Computed values

1. Pd$_3$Se$_2$ (R32, rhombohedral): isotropic Eliashberg theory in r2SCAN superconducting temperature by isotropic Eliashberg theory 0.0 K
2. NbPd$_7$ (Cmmm, orthorhombic), spin-orbit: if heavy: isotropic Eliashberg theory in r2SCAN superconducting temperature by isotropic Eliashberg theory 0.0 K
3. Ti$_3$NbN$_4$ (P3m1, trigonal): isotropic Eliashberg theory in r2SCAN superconducting temperature by isotropic Eliashberg theory 8.8 K
4. CaGe (Cmcm, orthorhombic), spin-orbit: if heavy: isotropic Eliashberg theory in r2SCAN superconducting temperature by isotropic Eliashberg theory 0.0 K
5. nickeline (nickel arsenide) (P6$_3$/mmc, hexagonal): isotropic Eliashberg theory in r2SCAN superconducting temperature by isotropic Eliashberg theory 0.7 K